DFT results

| crystal | space group | system | expt. | theory | remark | result |
|---|---|---|---|---|---|---|
| skutterudite rhodium triantimonide (RhSb3) | - | - | - | r²SCAN | - | constant-volume heat capacity at 50 K 31.2 J/(mol K); constant-volume heat capacity at 100 K 68.0 J/(mol K); constant-volume heat capacity at 200 K 89.6 J/(mol K); constant-volume heat capacity at 298 K 95.2 J/(mol K); constant-volume heat capacity at 600 K 98.4 J/(mol K); constant-volume heat capacity at 1000 K 99.2 J/(mol K) |
| YMg<sub>2</sub>Zn<sub>4</sub> | Immm | - | - | r²SCAN | - | energy above hull (E<sub>hull</sub>) 45 meV/atom; cohesive energy E<sub>c</sub> 2.15 eV/atom; DOS at the Fermi level 0.45 per eV per atom; bare electronic specific heat coefficient γ 7.42 mJ/(mol K²); crystallographic density D<sub>x</sub> 4.97 g cm⁻³ |
| D019 WCo<sub>3</sub> | P6<sub>3</sub>/mmc | - | - | PBEsol+DMFT | - | Sommerfeld parameter γ 18.076 mJ/(mol K²) |
| LiYS<sub>2</sub> | R-3m | - | - | r²SCAN | - | phonon entropy at 50 K 8.0 J/(mol K); phonon entropy at 100 K 32.4 J/(mol K); phonon entropy at 200 K 81.2 J/(mol K); phonon entropy at 298 K 116.4 J/(mol K); phonon entropy at 600 K 183.2 J/(mol K); phonon entropy at 1000 K 233.6 J/(mol K) |
| Hf2FeCo2 | Immm | - | - | r²SCAN | - | energy above hull (E<sub>hull</sub>) 126 meV/atom; cohesive energy E<sub>c</sub> 5.60 eV/atom; DOS at the Fermi level 0.78 per eV per atom; bare electronic specific heat coefficient γ 9.20 mJ/(mol K²); crystallographic density D<sub>x</sub> 11.63 g cm⁻³; formation enthalpy with spin-orbit coupling -0.235 eV/atom |
| ZrTaB2 | Amm2 | - | - | r²SCAN | - | energy above hull (E<sub>hull</sub>) 52 meV/atom; cohesive energy E<sub>c</sub> 7.30 eV/atom; DOS at the Fermi level 0.31 per eV per atom; bare electronic specific heat coefficient γ 2.96 mJ/(mol K²); crystallographic density D<sub>x</sub> 9.89 g cm⁻³; formation enthalpy with spin-orbit coupling -0.789 eV/atom |
| AgZnMn4Se8 | F-43m | - | - | r²SCAN | - | constant-volume heat capacity at 50 K 127 J/(mol K); constant-volume heat capacity at 100 K 245 J/(mol K); constant-volume heat capacity at 200 K 316 J/(mol K); constant-volume heat capacity at 298 K 333 J/(mol K); constant-volume heat capacity at 600 K 346 J/(mol K); constant-volume heat capacity at 1000 K 347 J/(mol K) |
| As | Cmce | - | As (α gray metal): standard entropy 8.4 cal/(mol K) (298 K) | r²SCAN+rVV10 | - | phonon entropy at 50 K 5.1 J/(mol K); phonon entropy at 100 K 13.3 J/(mol K); phonon entropy at 200 K 26.7 J/(mol K); phonon entropy at 298 K 35.8 J/(mol K); phonon entropy at 600 K 52.6 J/(mol K); phonon entropy at 1000 K 65.3 J/(mol K) |
| Fe<sub>2</sub>GeO<sub>4</sub> (iron orthogermanate) | I4<sub>1</sub>/a | - | - | r²SCAN+U | - | phonon entropy at 50 K 4.9 J/(mol K); phonon entropy at 100 K 26.6 J/(mol K); phonon entropy at 200 K 81.2 J/(mol K); phonon entropy at 298 K 129.5 J/(mol K); phonon entropy at 600 K 234.5 J/(mol K); phonon entropy at 1000 K 319.9 J/(mol K) |
| Ti<sub>3</sub>Cd<sub>2</sub> | R-3m | - | - | PBEsol+DMFT | - | Sommerfeld parameter γ 40.575 mJ/(mol K²) |
| Y<sub>2</sub>Ir<sub>3</sub>CuGe<sub>4</sub> | P-4m2 | - | - | r²SCAN | - | energy above hull (E<sub>hull</sub>) 53 meV/atom; cohesive energy E<sub>c</sub> 5.62 eV/atom; DOS at the Fermi level 0.42 per eV per atom; bare electronic specific heat coefficient γ 9.9 mJ/(mol K²); crystallographic density D<sub>x</sub> 10.41 g cm⁻³; formation enthalpy with spin-orbit coupling -0.711 eV/atom |
| Ta4NbW | P4/mmm | (110) surface, 4.6 Å film | - | PBEsol+DMFT | - | Sommerfeld parameter γ 21.978 mJ/(mol K²) |
| Rb<sub>2</sub>Ce<sub>2</sub>DyS<sub>6</sub> | C2/m | - | - | r²SCAN+rVV10 | - | energy above hull (E<sub>hull</sub>) 28 meV/atom; DOS at the Fermi level 0.95 per eV per atom; bare electronic specific heat coefficient γ 24.5 mJ/(mol K²); crystallographic density D<sub>x</sub> 4.00 g cm⁻³; net magnetic moment excluding Dy 4f moments 1 μB per formula unit |
| RhPd<sub>9</sub>Cu<sub>2</sub> | P4/mmm | - | - | r²SCAN | - | energy above hull (E<sub>hull</sub>) 29 meV/atom; cohesive energy E<sub>c</sub> 4.19 eV/atom; DOS at the Fermi level 1.04 per eV per atom; bare electronic specific heat coefficient γ 29.5 mJ/(mol K²); crystallographic density D<sub>x</sub> 11.45 g cm⁻³ |
| glassy Te<sub>33.33</sub>O<sub>66.67</sub> | - | - | - | r²SCAN+rVV10 | a learned potential made the glass | vibrational entropy at room temperature 2.95 k_B per atom; zero-point vibrational energy 60.4 meV/atom |
| ZrTiSn | - | (001) film, about 8 Å thick (on the ordered crystal's own axes) | - | PBEsol+DMFT | - | Sommerfeld parameter γ 15.888 mJ/(mol K²) |
| MoAlSb | I4mm | (100) face, 5.2 Å thick film | - | PBEsol+DMFT | - | Sommerfeld parameter γ 8.982 mJ/(mol K²) |
| CaRhP | P213 | (001) surface, 6.1 Å film | - | PBEsol+DMFT | - | Sommerfeld parameter γ 4.629 mJ/(mol K²) |
| stannite Cu<sub>2</sub>HgSnSe<sub>4</sub> | I-42m | - | - | r²SCAN | - | phonon entropy at 50 K 62.4 J/(mol K); phonon entropy at 100 K 144.0 J/(mol K); phonon entropy at 200 K 260.0 J/(mol K); phonon entropy at 298 K 335.2 J/(mol K); phonon entropy at 600 K 472.0 J/(mol K); phonon entropy at 1000 K 573.6 J/(mol K) |
| ScNi<sub>2</sub>Al<sub>5</sub> | Immm | - | - | r²SCAN | - | energy above hull (E<sub>hull</sub>) 92 meV/atom; cohesive energy E<sub>c</sub> 4.42 eV/atom; DOS at the Fermi level 0.29 per eV per atom; bare electronic specific heat coefficient γ 5.52 mJ/(mol K²); crystallographic density D<sub>x</sub> 3.98 g cm⁻³ |
| MnP-type rhodium germanide (RhGe) | - | - | - | first-order quasi-harmonic phonons in HSE06 (with r²SCAN's k-mesh correction) | - | coefficient of linear thermal expansion α<sub>L</sub> at room temperature, averaged over directions (HSE06 hybrid functional) 11.5 ×10⁻⁶ K⁻¹; mean α<sub>L</sub> (HSE06, 300–1000 K) 12.2 ×10⁻⁶ K⁻¹; Grüneisen γ (300 K, HSE06) 2.20; (∂P/∂T)_V at room temperature (HSE06) 5.79 MPa/K; K<sub>R</sub> (300 K, HSE06) 161.9 GPa; C<sub>p</sub>(300 K) from HSE06 48.2 J/(mol K) |
| Hf3NbCN3 | Amm2 | -1% biaxial strain in the (001) plane | - | PBEsol+DMFT | - | Sommerfeld parameter γ 5.976 mJ/(mol K²) |
| AuRhO<sub>2</sub> | R-3m | - | - | PET-OMAD-S (machine-learned potential) | - | frequency of the lowest Γ-point optical mode (negative values denote imaginary frequencies) 107.8 1/cm; direction-averaged CLTE at room temperature 6.711 ×10⁻⁶ K⁻¹; linear thermal expansion coefficient perpendicular to the c axis at room temperature 5.717 ×10⁻⁶ K⁻¹; linear expansion coefficient α<sub>∥c</sub> at room temperature 8.700 ×10⁻⁶ K⁻¹; average Grüneisen parameter at room temperature 1.399; C<sub>p</sub>(300 K) 77.04 J/(mol K) |
| BiCuO2 | P21/m | - | - | r²SCAN+rVV10 | - | phonon entropy at 50 K 14.4 J/(mol K); phonon entropy at 100 K 39.2 J/(mol K); phonon entropy at 200 K 80.4 J/(mol K); phonon entropy at 298 K 112.0 J/(mol K); phonon entropy at 600 K 174.8 J/(mol K); phonon entropy at 1000 K 224.4 J/(mol K) |